Calculated properties

Tm2Ti2O7 in Fd-3m, Mn on Ti's site; HSE06 (remark: 4f levels left out); (2-/-) thermodynamic transition level above the valence band edge 3.21 eV; (2-/-) thermodynamic transition level below the conduction band edge 1.20 eV
ThNI in P4/nmm, O_I; r2SCAN+rVV10 with HSE06 band edges; (-/+) thermodynamic transition level above the valence band edge 1.00 eV; (-/+) thermodynamic transition level below the conduction band edge 2.72 eV
stannite Cu2CdSiTe4, Cd_Cu; HSE06; (0/+) thermodynamic transition level above the valence band edge 1.27 eV; (0/+) thermodynamic transition level below the conduction band edge 0.02 eV
BiSc(BO3)2 in R-3, Ni on Sc's site; HSE06; (0/+) thermodynamic transition level above the valence band edge 0.32 eV; (0/+) thermodynamic transition level below the conduction band edge 4.81 eV; (-/0) thermodynamic transition level above the valence band edge 0.48 eV; (-/0) thermodynamic transition level below the conduction band edge 4.65 eV; (3-/-) thermodynamic transition level above the valence band edge 4.96 eV; (3-/-) thermodynamic transition level below the conduction band edge 0.16 eV
monoclinic Ga2O3, Fe_Ga–C_O pair; HSE06 (remark: the host may rearrange around C_O–Fe_Ga(+5); C_O–Fe_Ga(+5) may not be converged); (3+/5+) thermodynamic transition level above the valence band edge 1.87 eV; (3+/5+) thermodynamic transition level below the conduction band edge 2.31 eV
ScGa3N4 in Cm, Sc vacancy; HSE06 (remark: further charges may be stable); (2-/-) thermodynamic transition level above the valence band edge 2.24 eV; (2-/-) thermodynamic transition level below the conduction band edge 1.15 eV; (3-/2-) thermodynamic transition level above the valence band edge 2.47 eV; (3-/2-) thermodynamic transition level below the conduction band edge 0.91 eV
ordered MgTe0.75S0.25 in Pmn2_1, F_S; HSE06; (0/+) thermodynamic transition level above the valence band edge 2.35 eV; (0/+) thermodynamic transition level below the conduction band edge 0.99 eV; (-/0) thermodynamic transition level above the valence band edge 2.41 eV; (-/0) thermodynamic transition level below the conduction band edge 0.93 eV
Mg2HgCdSe4 in I-42m, V_Mg; HSE06 (remark: further charges may be stable); (2+/3+) thermodynamic transition level above the valence band edge 0.02 eV; (2+/3+) thermodynamic transition level below the conduction band edge 1.96 eV; (0/2+) thermodynamic transition level above the valence band edge 0.64 eV; (0/2+) thermodynamic transition level below the conduction band edge 1.34 eV; (2-/0) thermodynamic transition level above the valence band edge 1.01 eV; (2-/0) thermodynamic transition level below the conduction band edge 0.97 eV
LaInGeS4 in P21, interstitial H; r2SCAN+rVV10 with HSE06 band edges; (-/+) thermodynamic transition level above the valence band edge 1.28 eV; (-/+) thermodynamic transition level below the conduction band edge 0.89 eV
Ba4TiSb4 in P4_2/nmc, Ba_i; r2SCAN+rVV10 with HSE06 band edges (remark: further charges may be stable); (+/2+) thermodynamic transition level above the valence band edge 0.47 eV; (+/2+) thermodynamic transition level below the conduction band edge 0.62 eV
bixbyite In2O3 in Ia-3, Si on In's site next to a vacancy of In; r2SCAN (remark: the host may rearrange around Si_In–v_In(+1)); (2-/+) thermodynamic transition level above the valence band edge 1.17 eV
Ca3AlP3 in Pnma, Al on Ca's site, site 4c at 0.27 0.25 0.29; r2SCAN with HSE06 band edges; (0/+) thermodynamic transition level above the valence band edge 1.54 eV; (0/+) thermodynamic transition level below the conduction band edge 0.02 eV
Sc2(SeO3)3 in P6_3/m, C_O, site multiplicity 12, Wyckoff letter i, coordinates 0.17, 0.75, 0.58; DD-RSH-CAM (remark: further charges may be stable); (2+/4+) thermodynamic transition level above the valence band edge 2.57 eV; (2+/4+) thermodynamic transition level below the conduction band edge 5.43 eV; (+/2+) thermodynamic transition level above the valence band edge 3.18 eV; (+/2+) thermodynamic transition level below the conduction band edge 4.81 eV; (0/+) thermodynamic transition level above the valence band edge 4.10 eV; (0/+) thermodynamic transition level below the conduction band edge 3.89 eV
Bi3Ga5O12 in Ia-3d, H_i; DD-RSH-CAM; (-/+) thermodynamic transition level above the valence band edge 3.97 eV; (-/+) thermodynamic transition level below the conduction band edge 1.19 eV
ordered MgTe0.5Se0.5 in P3m1, F_Te; r2SCAN+rVV10 with HSE06 band edges (remark: further charges may be stable); (-/+) thermodynamic transition level above the valence band edge 2.37 eV; (-/+) thermodynamic transition level below the conduction band edge 0.30 eV
ordered Mg0.125Cd0.875O in P3m1, Cd_i; DD-RSH-CAM (remark: further charges may be stable); (+/2+) thermodynamic transition level above the valence band edge 2.13 eV; (+/2+) thermodynamic transition level below the conduction band edge 0.08 eV; (0/+) thermodynamic transition level above the valence band edge 2.19 eV; (0/+) thermodynamic transition level below the conduction band edge 0.02 eV
Ba2(BO3)Br in P-3m1, F on O's site; r2SCAN with HSE06 band edges (remark: further charges may be stable); (0/+) thermodynamic transition level above the valence band edge 3.79 eV; (0/+) thermodynamic transition level below the conduction band edge 1.10 eV
defect chalcopyrite ZnGa2Se4 in I-4, Se on Ga's site, site 2b at 0 0 0.5; HSE06; (0/+) thermodynamic transition level above the valence band edge 0.91 eV; (0/+) thermodynamic transition level below the conduction band edge 1.61 eV; (-/0) thermodynamic transition level above the valence band edge 1.36 eV; (-/0) thermodynamic transition level below the conduction band edge 1.15 eV
monoclinic HfO2, Zr_Hf–W_Hf pair; HSE06; (+/2+) thermodynamic transition level above the valence band edge 2.80 eV; (+/2+) thermodynamic transition level below the conduction band edge 2.89 eV; (0/+) thermodynamic transition level above the valence band edge 3.46 eV; (0/+) thermodynamic transition level below the conduction band edge 2.22 eV; (-/0) thermodynamic transition level above the valence band edge 5.21 eV; (-/0) thermodynamic transition level below the conduction band edge 0.48 eV
Hf3O3N2 in Cm, Al_Hf, position 2a, x/a = 0.73, y/b = 0, z/c = 0.88; r2SCAN with HSE06 band edges; (-/0) thermodynamic transition level above the valence band edge 0.95 eV; (-/0) thermodynamic transition level below the conduction band edge 3.60 eV
Y2Mo3O12 in Pba2, V_O; DD-RSH-CAM (remark: further charges may be stable); (+/2+) thermodynamic transition level above the valence band edge 3.68 eV; (+/2+) thermodynamic transition level below the conduction band edge 3.34 eV; (0/+) thermodynamic transition level above the valence band edge 5.69 eV; (0/+) thermodynamic transition level below the conduction band edge 1.33 eV
HfSiO4 in I41/amd, vacancy of O next to a vacancy of Si; PBE0 (remark: v_O–v_Si can rearrange into a lower defect); (3-/2-) thermodynamic transition level above the valence band edge 6.52 eV
Rb2TbScTe4 in P2/m, V_Tb; HSE06 (remark: 4f levels left out); (3-/-) thermodynamic transition level above the valence band edge 0.87 eV; (3-/-) thermodynamic transition level below the conduction band edge 0.84 eV
zincblende GaAs, V_Ga–Sn_Ga pair; r2SCAN (remark: Sn_Ga–v_Ga can rearrange into a lower defect); (-/0) thermodynamic transition level above the valence band edge 0.14 eV; (2-/-) thermodynamic transition level above the valence band edge 0.34 eV